| Formula | Space group | Case | Theory | Remark | Surface energy σ [J m-2] |
|---|---|---|---|---|---|
| (331) In8AsO8 surface | Fm-3m, #225 | - | PBEsol | - | 0.49 |
| (30-31) Ir5La surface | P6/mmm, #191 | - | r2SCAN | perhaps lowered by a distortion | 1.83 |
| (110) SnPbK2I2Cl4 surface | P2_1/c, #14 | - | r²SCAN+rVV10 | - | 0.22 |
| (102) NiSmC2 surface | Amm2, #38 | no spin | r2SCAN | - | 1.54 |
| Gd3YO6 | R-3 | (12-32) surface | r2SCAN | - | 1.34 |
| (10-14) AuCo2Ge4 surface | R-3m, #166 | terminated by half a layer of Au, with Ge beneath | r2SCAN | - | 1.11 |
| (0001) D019 GaTi3 surface | P6_3/mmc, #194 | - | r2SCAN | - | 2.10 |
| (101) Bi2GaLa7N2 surface | I4/mmm, #139 | terminated by half a layer of Ga, with La beneath | r²SCAN+rVV10 | - | 0.97 |
| (001) NbTiAs surface | Pnma, #62 | - | r2SCAN | - | 1.77 |
| (0001) VAlO3 surface | R-3, #148 | - | r2SCAN | - | 1.71 |
| (100) Sc2MnO4 surface | Fd-3m, #227 | - | r2SCAN | may be polar | 1.59 |
| SrMg2F6 | P-31m | (11-20) surface, 5.2 Å film | LDA | - | 0.81 |